DFT results

r2SCAN meta-GGA predicts that fluorite-type RhH2 has a conventional cell volume of 81.00 Å³ and a number of atoms in the cell of 12.
DFT-LDA predicts that BaPtPb3 (I4mm, No. 107) has a unit cell volume (10 atoms) of 282.1 Å³.
rev-vdW-DF2 predicts that SrCdSi (P4/nmm) has a volume of the conventional unit cell (Z = 2) of 152.2 Å³ and a volume per atom of 25.37 Å³.
r2SCAN+rVV10 predicts that BaN2 (C2/c, No. 15) has a unit-cell volume of 218.0 Å³ and a number of atoms in the cell of 12.
HSE06 hybrid DFT predicts that HgCd3Te4 (Amm2, No. 38) has a volume of the conventional unit cell of 565.6 Å³ and a number of atoms in the cell of 16.
r2SCAN meta-GGA predicts that NbNiOs (Pnma, No. 62) has a unit cell volume of 169.4 Å³ and a number of atoms in the cell of 12.
r2SCAN meta-GGA predicts that Mg2MnNi3 (P63/mmc, No. 194) has a conventional cell volume (12 atoms) of 162.0 Å³.
r2SCAN+U predicts that Cu15Mg8NiO32 (C2/m, No. 12) has a volume of the unit cell (112 atoms) of 1236 Å³.
optB88-vdW gives Rb2GeClBr3 (Immm) a cell volume V of 492.0 Å³ and a number of atoms in the cell of 14.
r2SCAN meta-GGA predicts that VSe (Pnma, No. 62) has a unit cell volume (8 atoms) of 127.5 Å³ and a volume per atom of 15.94 Å³.
PET-MAD-S 1.6 (machine-learned potential) predicts that In4Sb3P (Cm, No. 8) has a volume of the unit cell of 519.4 Å³, a number of formula units Z of 2 and a volume per atom of 32.47 Å³.
r2SCAN meta-GGA gives CaNiZn4 (Pmma) a volume of the unit cell (Z = 2) of 200.2 Å³.
rev-vdW-DF2 predicts that GeSeTe (P3m1) has a cell volume of 73.66 Å³ and a number of formula units Z of 1.
r2SCAN+U+rVV10 predicts that Co2TiO4 (Imma, No. 74) has a unit cell volume (28 atoms) of 301.0 Å³.
EAM (force field) gives fcc Au a volume of the conventional unit cell (4 atoms) of 67.92 Å³.
DFT-LDA predicts that ScPtCuTl (F-43m, No. 216) has a cell volume (Z = 4) of 264.8 Å³.